Simulation summary

LiO$_{4}$SbZn (I-4) | DFT (r2SCAN) | volume of the unit cell: 193.2 Å³ | number of formula units Z: 2
CGe$_{7}$ (P-43m) | DFT (r2SCAN) | volume of the unit cell: 158.2 Å³ | number of formula units Z: 1 | volume per atom: 19.78 Å³
Br$_{5}$Cs$_{2}$Na$_{3}$ (C2/m) | DFT (r2SCAN) | volume of the unit cell: 700.2 Å³ | number of formula units Z: 2
MnP-type NiSi | PET-MAD-S 1.6 (machine-learned potential) | volume of the unit cell (Z = 4): 95.49 Å³
HfO$_{3}$Zn (R-3) | DFT-PBEsol | volume of the unit cell (hexagonal axes): 343.3 Å³ | number of atoms in the cell: 30
CdIn$_{2}$Sn$_{2}$ (P-3m1) | r2SCAN+rVV10 | volume of the unit cell (Z = 1): 127.5 Å³
Ac$_{4}$F$_{10}$Hf$_{4}$Ni$_{4}$PtSb$_{2}$Sn$_{3}$ (P3m1) | hybrid DFT (HSE06) | volume of the unit cell (Z = 1): 497.6 Å³ | volume per atom: 17.77 Å³
O$_{3}$Sc$_{2}$ (R-3c) | SevenNet-0 (machine-learned potential) | volume of the unit cell (hexagonal axes): 358.4 Å³ | number of atoms in the cell: 30